DFT results

r²SCAN predicts that MnTaV$_{2}$O$_{8}$ [Cmmm] has a μ_0M_s of 0.56 T. r²SCAN predicts that Eu$_{2}$VMoO$_{8}$ [I-4] has a μ_0M_s of 0.96 T and a spin polarisation P(E$_{F}$) of 100 %. r²SCAN gives Co$_{3}$Ir [Pmmm] a μ_0M_s of 1.65 T and a spin polarisation P(E$_{F}$) of -56 %. r2SCAN+U gives Cd$_{2}$PtPuO$_{6}$ [C2/m] a μ_0M_s of 0.16 T and a spin polarisation P(E$_{F}$) of 100 %. r²SCAN predicts that VNiRh2 [P4/mmm] has a μ_0M_s of 0.16 T and a spin polarisation P(E$_{F}$) of -52 %. r²SCAN gives Na$_{2}$YbMoO$_{4}$(PO$_{4}$) [Ibca] a μ_0M_s of 0.064 T. r²SCAN predicts that Sr6GaAl2 [Immm] has a μ_0M_s of 0.049 T and a spin polarisation P(E$_{F}$) of 18 %. r2SCAN+U gives La$_{2}$CoRhO$_{6}$ [C2/m] a μ_0M_s of 0.38 T and a spin polarisation P(E$_{F}$) of -98 %. r²SCAN gives KNaRuF$_{6}$ [P-31c] a μ_0M_s of 0.15 T. r²SCAN gives Sc$_{8}$FeGa$_{3}$ [P6$_{3}$mc] a μ_0M_s of 0.024 T and a spin polarisation P(E$_{F}$) of -29 %. r2SCAN+U predicts that CaVMoO$_{6}$ [Cc] has a μ_0M_s of 0.10 T. r²SCAN gives LaNb$_{2}$Co$_{9}$ [R-3m] a μ_0M_s of 1.00 T and a spin polarisation P(E$_{F}$) of -48 %. r²SCAN predicts that CoRh$_{3}$As$_{4}$ [Pm] has a μ_0M_s of 0.11 T and a spin polarisation P(E$_{F}$) of 29 %. r²SCAN predicts that Y$_{2}$Fe$_{9}$Al$_{8}$ [R-3m] has a μ_0M_s of 0.76 T and a spin polarisation P(E$_{F}$) of 7 %. r2SCAN+rVV10 gives C10H26Cl2N6NiO8 [P-1] a μ_0M_s of 0.049 T. r²SCAN predicts that FePdPtZn [I-4m2] has a μ_0M_s of 0.80 T and a spin polarisation P(E$_{F}$) of -39 %.